formula & space group & functional & remark & bulk-to-shear modulus ratio & compressional wave velocity [km/s] & transverse sound velocity [km/s] & v_m [km/s] & characteristic Debye temperature Θ [K] & minimum lattice thermal conductivity [W m-1 K-1] \\
\hline
Ca3 Cu2 Ni2 P4 & No. 164 & r2SCAN & metallic, and in good metals electrons carry most of the heat & 1.63 & 6.21 & 3.60 & 4.00 & 460 & 1.1 \\
Rh7 Sn3 & No. 12 & r2SCAN & metallic, and in good metals electrons carry most of the heat & 2.50 & 5.26 & 2.69 & 3.01 & 360 & 0.95 \\